Calculations on Li2CuPb [F-43m, no. 216] (on the lattice of Li2CuSn) with PBEsol yield a c44 of 55.98 GPa, a Hill-averaged Poisson ratio of 0.293, a longitudinal sound velocity vl (polycrystalline) of 3.778 km s⁻¹, a transverse wave speed cT in a polycrystalline solid of 2.044 km s⁻¹ and a Debye temperature from elastic wave velocities of 275.4 K.

With MACE-MPA-0+D3(BJ) (machine-learned potential), we obtain for Al5P2As2Sb [R3m, no. 160] a c44 of 31.25 GPa.

With PET-OMAD-S (machine-learned potential), we obtain for Au2PdIn [P3m1, no. 156] a c44 of 48.44 GPa, a Hill-averaged Poisson ratio of 0.407, a longitudinal sound velocity vl (polycrystalline) of 3.299 km s⁻¹, a transverse wave speed cT in a polycrystalline solid of 1.303 km s⁻¹ and a Debye temperature from elastic wave velocities of 169.2 K.

With PET-OMAD-S (machine-learned potential), we obtain for TlSbTe2 (thallium antimony ditelluride) [R-3m, no. 166] a c44 of 30.31 GPa, a Hill-averaged Poisson ratio of 0.276, a longitudinal sound velocity vl (polycrystalline) of 2.761 km s⁻¹, a transverse wave speed cT in a polycrystalline solid of 1.537 km s⁻¹ and a Debye temperature from elastic wave velocities of 160.2 K.